DFT results

Task: estimate the r2SCAN result for CaO₃Pd [Cmcm, No. 63].
Answer: energy separation between the two highest valence bands 0.25 eV

Q: What does r2SCAN+rVV10 give for AgBa₈Bi₅ [I-4, No. 82]?
A: The energy separation between the two highest valence bands is 0.00 eV.

Q: What does r2SCAN+rVV10 give for rubidium hydrogen sulfide [R3m, No. 160]?
A: The energy separation between the two highest valence bands is 0.00 eV.

Task: estimate the r2SCAN+rVV10 result for CuLa₂ScTe₅ [Cmc2₁, No. 36].
Answer: energy separation between the two highest valence bands 0.18 eV

Task: estimate the r2SCAN result for Y2Pt2S7 [Fd-3m].
Answer: energy separation between the two highest valence bands 0.00 eV

Q: What does r2SCAN give for CaILuO₆ [P-31c, No. 163]?
A: The energy separation between the two highest valence bands is 0.00 eV.

Q: What does r2SCAN+rVV10 give for Br₆CaNaSc [P-31c, No. 163]?
A: The energy separation between the two highest valence bands is 0.05 eV.

Q: What does r2SCAN give for BiCd₂HoO₆ [R3, No. 146]?
A: The energy separation between the two highest valence bands is 0.00 eV.